DFT results

## Sc3N (R-3c)
r²SCAN results
cell volume per atom: 18 Å3/atom

## Ca3TaNb3N8 (R-3m)
HSE results
computed electronic band gap: 0.0 eV